DFT results

Q: What does SevenNet-l3i5 (machine-learned potential) give for a (112̄0) slab of AgAu₂SrZn₂ (space group P3̄m1) (8.9 Å film)?
A: The surface energy is 0.58 J/m².

Q: What does r²SCAN give for TiMo5 (space group P-1)?
A: The lattice constant a is 4.450 Å, the lattice constant b is 5.224 Å, the lattice constant c is 5.225 Å, the density is 9.360 g/cm³, the mean distance to the nearest neighbour is 2.700 Å and the mean distance from Ti to its 8 nearest neighbours is 2.744 Å.

Task: estimate the HISS result for Al₂LaSi₂ (space group P3̄m1) (+2% biaxial strain in the (0001) plane).
Answer: lowest optical phonon at the zone centre (negative if imaginary) 137.4 cm⁻¹

Task: estimate the SG4 result for Ge₂TaTi₂V (space group Immm).
Answer: density of states within about 0.2 eV of the Fermi level 0.551 states/eV per atom

Task: estimate the GGA-PBEsol result for Cs₂GeP₂ (space group Ibam) (-3.6% biaxial strain in the (100) plane).
Answer: lowest optical phonon at the zone centre (negative if imaginary) 42.60 cm⁻¹

Task: estimate the r²SCAN+U result for CoLi₄O₆Pt (space group C2).
Answer: calculated band gap 1.01 eV

Q: What does r²SCAN+rVV10 give for BaTe₃Ti (space group C222₁)?
A: The states at Fermi level with spin-orbit coupling is 0.17 per eV per atom.

Q: What does r²SCAN+rVV10 give for Ca₄I₅P (space group C2/m)?
A: The calculated least direct gap is 2.45 eV and the calculated band gap with spin-orbit coupling is 2.37 eV.

Task: estimate the r²SCAN result for Ca₃Ga₄Ni₄ (space group I4̄3m) (remark: metallic, and in good metals electrons carry most of the heat).
Answer: electronic thermal conductivity by Wiedemann Franz at 300 K 21 W/(m K), bulk over shear modulus 2.15, longitudinal sound speed 5.14 km/s, transverse sound speed 2.75 km/s, mean sound speed 3.07 km/s, Debye temperature 350 K and minimum lattice thermal conductivity 0.87 W/(m K)

Task: estimate the r²SCAN result for BaGa₂MgSn₂ (space group P3̄m1).
Answer: electrons per atom (filled shells, Sn 5s) 1.5, band centre from the Fermi level (filled shells, Sn 5s) -7.27 eV, electrons per atom (filled shells, Sn 5p) 3.1 and band centre from the Fermi level (filled shells, Sn 5p) -2.84 eV

Q: What does r²SCAN give for AuCu₂Pt (space group P4/mmm)?
A: The states at the Fermi level per eV per atom of its element (Pt 5d) is 0.39, the states at the Fermi level per eV per atom of its element (Cu 3d) is 0.15 and the states at the Fermi level per eV per atom of its element (Au 5d) is 0.054.

Q: What does r²SCAN give for AuPdSi (space group F4̄3m)?
A: The unscreened plasma energy of free electrons is 8.57 eV, the lowest plasmon is 16.21 eV, the plasmonic quality −ε1/ε2 at 633 nm is 4.9, the sunlight absorbed by an opaque piece is 18 %, the daylight through a 10 nm film is 59 % and the mean interband ε2 from 800 to 2500 nm is 9.3.

Task: estimate the r²SCAN+rVV10 result for 1L-PtSeS/1L-HfSe₂.
Answer: binding energy 14.4 meV/Å², spacing 3.36 Å and interface dipole 0.0514 eV

Q: What does HSE give for Br₂Cd₃O₆Te₂ (space group C2/m)?
A: The calculated band gap is 3.77 eV.

Task: estimate the r²SCAN+rVV10 result for BaHPSr (space group P2₁/c).
Answer: change of the mean refractive index with pressure 22.95 10⁻³ per GPa, largest stress-optic coefficient 16.75 per TPa, largest acousto-optic figure of merit for longitudinal sound 36.31 10⁻¹⁵ s³/kg and largest Brillouin figure n⁷p²/ρv 1185 10⁻⁹ m² s/kg

Task: estimate the r²SCAN shifted to the HSE06 gap result for ordered Hg₀.₅Zn₀.₅S (space group I4̄2d).
Answer: refractive index at long wavelengths 2.55, electronic permittivity 6.49, refractive index at 589 nm 2.78, birefringence at long wavelengths 0.051, birefringence at 589 nm 0.086 and onset of direct absorption at 1 per μm 1.68 eV